{"compound": "(110) orthorhombic KNaGeO3 surface", "space_group": "Pna21, no. 33", "system": "terminated by Na over KO, from the bulk band edges", "method": "DFT (r2SCAN)", "E_vac − E_CBM [eV]": 0.88}
{"compound": "(20-1) monoclinic Tb3Si2S8I surface", "space_group": "C2/c, no. 15", "system": "terminated by S over S and S, from the bulk band edges", "method": "hybrid DFT (HSE06)", "remark": "4f levels left out", "E_vac − E_CBM [eV]": 3.85}
{"compound": "monoclinic LaTaO4", "space_group": "P21/c", "system": "(012) surface, ending in O over 2 O, from the bulk band edges", "method": "hybrid DFT (HSE06)", "E_vac − E_CBM [eV]": 2.61}
{"compound": "(101) tetragonal LaYV2O8 surface", "space_group": "I-4m2, no. 119", "system": "terminated by La over 2 O, from the bulk band edges", "method": "DFT (r2SCAN)", "E_vac − E_CBM [eV]": 1.88}
{"compound": "(110) cubic K2MnH6 surface", "space_group": "Fm-3m, no. 225", "system": "11.4 Å thick", "method": "hybrid DFT (HSE06)", "E_vac − E_CBM [eV]": 2.25}
{"compound": "(112) tetragonal SnF4 surface", "space_group": "I41/amd, no. 141", "system": "terminated by F over F and Sn, from the bulk band edges", "method": "hybrid DFT (HSE06)", "E_vac − E_CBM [eV]": 6.34}
{"compound": "(10-11) hexagonal BaNbO3 surface", "space_group": "P63/mmc, no. 194", "system": "terminated by BaO3 over BaO, from the bulk band edges", "method": "hybrid DFT (HSE06)", "E_vac − E_CBM [eV]": 2.01}
{"compound": "(001) monoclinic InGaAl2O6 surface", "space_group": "C2/c, no. 15", "system": "10.4 Å thick", "method": "rMS-RPBEl", "E_vac − E_CBM [eV]": 4.71}
{"compound": "(110) monoclinic PbHfO3 surface", "space_group": "C2/m, no. 12", "system": "14.9 Å thick", "method": "r2SCAN+rVV10", "E_vac − E_CBM [eV]": 2.30}
{"compound": "AgB2S4O16", "space_group": "P-1", "system": "(110) surface, ending in O over half a plane of O, S (out of SO), O (out of SO), half a plane of O, O, B, S, O and O, from the bulk band edges", "method": "hybrid DFT (HSE06)", "E_vac − E_CBM [eV]": 7.93}
{"compound": "(0001) ε-GaTe surface", "system": "terminated by Te over Ga, from the bulk band edges", "method": "hybrid DFT (HSE06)", "E_vac − E_CBM [eV]": 3.76}
{"compound": "ferropseudobrookite (FeTi2O5)", "system": "(100) surface plane, terminated by FeTi2O5 over FeTi2O5, from the bulk band edges", "method": "r2SCAN+U", "E_vac − E_CBM [eV]": 3.84}
{"compound": "(001) monoclinic ZrSeS2 surface", "space_group": "P21/m, no. 11", "system": "terminated by 2 S over Zr, from the bulk band edges", "method": "r2SCAN+rVV10", "E_vac − E_CBM [eV]": 4.72}
{"compound": "(11-2) monoclinic BaSn(AsO4)2 surface", "space_group": "C2/m, no. 12", "system": "terminated by O over O and O, from the bulk band edges", "method": "DFT (r2SCAN)", "E_vac − E_CBM [eV]": 4.41}
{"compound": "(101) tetragonal Al2SnTe surface", "space_group": "I-42d, no. 122", "system": "terminated by half a plane of Al over Te, from the bulk band edges", "method": "r2SCAN+rVV10", "E_vac − E_CBM [eV]": 3.45}
{"compound": "(20-1) monoclinic Sr2Cu2HfS5 surface", "space_group": "C2/m, no. 12", "system": "terminated by half a plane of HfS2 over Cu, from the bulk band edges", "method": "DFT (r2SCAN)", "E_vac − E_CBM [eV]": 5.07}
{"compound": "(100) tetragonal Ba4Zr3TiO12 surface", "space_group": "I4mm, no. 107", "system": "terminated by Zr3TiO8 over Ba4O4, from the bulk band edges", "method": "hybrid DFT (HSE06)", "E_vac − E_CBM [eV]": 2.43}
{"compound": "(10-11) hexagonal CsPb(CO3)F surface", "space_group": "P-6m2, no. 187", "system": "terminated by F over Pb, from the bulk band edges", "method": "hybrid DFT (HSE06)", "E_vac − E_CBM [eV]": 2.25}
{"compound": "CdHg3ZnTe5", "space_group": "Imm2", "system": "(100) surface, 6.8 Å film", "method": "HLE16", "E_vac − E_CBM [eV]": 5.00}
{"compound": "(110) orthorhombic Pr2TiO5 surface", "space_group": "Pnma, no. 62", "system": "terminated by half a plane of O over Pr, Pr, Ti, 3 O, 3 O, Ti, Pr, Pr, 4 O and Pr, from the bulk band edges", "method": "DFT (r2SCAN)", "remark": "4f levels left out", "E_vac − E_CBM [eV]": 1.96}
{"compound": "(11-20) wurtsalt ZnZrN2 surface", "space_group": "P3m1, no. 156", "system": "terminated by ZnZrN2 over ZnZrN2, from the bulk band edges", "method": "hybrid DFT (HSE06)", "E_vac − E_CBM [eV]": 1.40}
{"compound": "CuGaSiSe4", "space_group": "I-4", "system": "(110) surface, ending in CuGaSe2 over SiSe2, from the bulk band edges", "method": "DFT (r2SCAN)", "E_vac − E_CBM [eV]": 4.22}
{"compound": "(0001) rhombohedral Cs3Zr7BCl20 surface", "space_group": "R-3c, no. 167", "system": "terminated by 5 Cl (out of ZrCl12) over 3 Zr, Cs3BCl6, Cl, 3 Zr and ZrCl12, from the bulk band edges", "method": "hybrid DFT (HSE06)", "E_vac − E_CBM [eV]": 3.80}
{"compound": "(001) orthorhombic AgPdRhO4 surface", "space_group": "Imma, no. 74", "system": "terminated by Ag over 2 O, from the bulk band edges", "method": "DFT (r2SCAN)", "E_vac − E_CBM [eV]": 5.02}
{"compound": "(110) orthorhombic In2Te3 surface", "space_group": "Imm2, no. 44", "system": "terminated by Te over In, from the bulk band edges", "method": "r2SCAN+rVV10", "E_vac − E_CBM [eV]": 4.65}
{"compound": "patronite VS4", "space_group": "C2/c", "system": "(10-1) surface, ending in S (out of 3 S) over 2 S (out of 3 S) and S, from the bulk band edges", "method": "r2SCAN+rVV10", "E_vac − E_CBM [eV]": 3.92}
{"compound": "orthorhombic Ag3(NO3)2(N3)", "space_group": "Cmc21, no. 36", "system": "(010) surface plane, terminated by 2 O over Ag, from the bulk band edges", "method": "hybrid DFT (HSE06)", "E_vac − E_CBM [eV]": 3.04}
{"compound": "(01-12) rhombohedral TlTmTe2 surface", "space_group": "R-3m, no. 166", "system": "terminated by Te over TlTm, from the bulk band edges", "method": "hybrid DFT (HSE06)", "remark": "4f levels left out", "E_vac − E_CBM [eV]": 3.89}
{"compound": "ZnWO4", "system": "thin (001)-oriented layer, film thickness ca. 8 Å, Miller indices {101} in the underlying tetragonal lattice, S substitution at the outermost O positions", "method": "DFT-PBEsol", "E_vac − E_CBM [eV]": 5.54}
{"compound": "Bi2RuO6", "space_group": "C2/m", "system": "(20-1) surface, ending in O over O, O and RuO, from the bulk band edges", "method": "DFT (r2SCAN)", "E_vac − E_CBM [eV]": 5.57}
{"compound": "Sc2SeS2", "space_group": "Immm", "system": "(103) surface, ending in S over Sc2Se, from the bulk band edges", "method": "hybrid DFT (HSE06)", "E_vac − E_CBM [eV]": 3.98}
{"compound": "Cu2HgSiSe2S2", "space_group": "C2", "system": "(001) surface, ending in half a plane of Hg over Se, from the bulk band edges", "method": "DFT (r2SCAN)", "E_vac − E_CBM [eV]": 4.45}